Computed values

crystal	symmetry	system	theory	remark	result
TiTa3B4	Pmm2	-	r2SCAN meta-GGA	-	density 11.92 g/cm³; energy above competing phases -9 meV/atom; cohesive energy 7.57 eV/atom; states at Fermi level 0.22 per eV per atom
Sr4BiI5	C2/m	-	r2SCAN+rVV10	-	density 4.51 g/cm³; energy above competing phases 7 meV/atom; cohesive energy 3.52 eV/atom
CoNi3Ge2Si2	Pmn21	-	r2SCAN meta-GGA	-	density 7.27 g/cm³; energy above competing phases 53 meV/atom; cohesive energy 4.80 eV/atom; states at Fermi level 0.28 per eV per atom
silicon aluminum boron zirconium oxide glass (Al/(Si+Al+B+Zr) = 0.16, B/(Si+Al+B+Zr) = 0.14, Zr/(Si+Al+B+Zr) = 0.07)	-	-	r2SCAN+rVV10	a learned potential made the glass	density 2.399 g/cm³; Young's modulus 56.198 GPa; mean coordination of the cations 3.923; mean bond length 1.647 Å; formation energy -2.970 eV/atom
Sr4TiCoO8	Cmmm	under 8 GPa	r2SCAN meta-GGA	doubtful: the cells may be in different spin or electronic states, so their differences needn't come from the stated change	density 5.605 g/cm³; mean distance to the nearest neighbour 2.044 Å; change in volume -5.244 %
Ba4AsTe2Br	I4/mmm	-	HSE06 hybrid DFT	-	density 4.801 g/cm³; mean distance to the nearest neighbour 3.345 Å; lattice constant a 6.870 Å; lattice constant c 14.06 Å; mean distance from the As site to its 6 nearest neighbours 3.351 Å
Rh3In3Ge4	Im-3m	-	r2SCAN meta-GGA	-	density 8.60 g/cm³; energy above competing phases -22 meV/atom; cohesive energy 4.31 eV/atom; states at Fermi level 0.25 per eV per atom
Na5(CN2)2(N3)	I4/mmm	-	r2SCAN meta-GGA	-	density 2.17 g/cm³; energy above competing phases -3 meV/atom; cohesive energy 4.33 eV/atom
Hf4CoPd5Sn4	P-42m	-	DFT (PBEsol)	-	density 11.40 g/cm³; energy above competing phases 90 meV/atom; states at Fermi level 0.30 per eV per atom
BaRuO3 (barium ruthenate)	Imma	-	DFT (PBEsol)	-	density 7.559 g/cm³; mean distance to the nearest neighbour 2.151 Å; lattice constant a 5.629 Å; lattice constant b 7.946 Å; lattice constant c 5.627 Å; mean distance from Ba to its 8 nearest neighbours 2.809 Å
MgPtCuGa	F-43m	-	r2SCAN meta-GGA	-	density 10.12 g/cm³; mean distance to the nearest neighbour 2.659 Å; lattice constant a 6.141 Å; mean distance from the Ga site to its 8 nearest neighbours 2.659 Å
FeBe4Al	F-43m	-	DFT (PBEsol)	-	density 3.74 g/cm³; energy above competing phases -29 meV/atom; states at Fermi level 0.62 per eV per atom
Sr12MgCo5Si12O42	P1	-	r2SCAN+U	-	density 3.95 g/cm³; energy above competing phases 0 meV/atom
MgZn2PBr3	Pm	-	r2SCAN meta-GGA	-	density 3.714 g/cm³; mean distance to the nearest neighbour 2.417 Å; lattice constant a 6.766 Å; lattice constant b 4.054 Å; lattice constant c 6.941 Å; β of the conventional cell 90.15 °
TiW	Cmmm	-	r2SCAN meta-GGA	-	density 12.02 g/cm³; energy above competing phases 68 meV/atom; cohesive energy 6.31 eV/atom
Te-Ga-Sb-Ge glass (28 at.% Ga, 15 at.% Sb and 14 at.% Ge, balance Te)	-	-	r2SCAN+rVV10	a learned potential made the glass	density 5.523 g/cm³; Young's modulus 35.049 GPa; mean coordination 3.303; mean bond length 2.683 Å; formation energy -0.130 eV/atom